Computed values

compound & symmetry & method & result \\
\hline
CrLa$_2$C$_2$ & P4$_2$/mnm, no. 136 & r2SCAN meta-GGA & elastic constant (C11) 184 GPa; elastic constant (C12) 54.7 GPa; elastic constant (C13) 63.7 GPa; elastic constant (C33) 150 GPa; elastic constant (C44) 53.2 GPa; elastic constant (C66) 82.5 GPa \\
HgCuAgSiS$_4$ & I$\bar{4}$, no. 82 & r2SCAN meta-GGA & elastic constant (C16) -0.9 GPa \\
GaNiCoSc$_2$ & Imm2, no. 44 & r2SCAN meta-GGA & elastic constant (C44) 22.4 GPa; elastic constant (C55) 69.3 GPa; elastic constant (C66) 47.3 GPa \\
C$_{20}$H$_{20}$I$_3$N$_4$O$_2$Re & P$\bar{1}$, no. 2 & r2SCAN+rVV10 & elastic constant (C44) 6.3 GPa; elastic constant (C55) 3.1 GPa; elastic constant (C66) 6.2 GPa; elastic constant (C14) 4.2 GPa; elastic constant (C15) 0.6 GPa; elastic constant (C16) 2.9 GPa \\